Computed values

When CaN$_4$NaTa$_2$ in P2/m is calculated with PET-MAD-S 1.6 (machine-learned potential), the energy of mixing ΔE$_{mix}$ (reference states: CaTaN$_2$ and NaTaN$_2$, both in space group R$\bar{3}$m) is -10.91 meV atom⁻¹.